Computed values

[r2SCAN+U] F8Ni2Sr (C2): valence band edge splitting ΔEv between spin channels = 0.43 eV, E_CBM(opposite spin) − E_CBM = 1.50 eV
[r2SCAN+U+rVV10] RbNiCoCl6 (P312): valence band edge splitting ΔEv between spin channels = 0.27 eV, E_CBM(opposite spin) − E_CBM = 0.00 eV
[r2SCAN+rVV10] Eu2I2Te (R-3m): valence band edge splitting ΔEv between spin channels = 2.27 eV, E_CBM(opposite spin) − E_CBM = 0.46 eV
[r2SCAN+U] CePuCl6 (P-6): valence band edge splitting ΔEv between spin channels = 1.40 eV, E_CBM(opposite spin) − E_CBM = 1.38 eV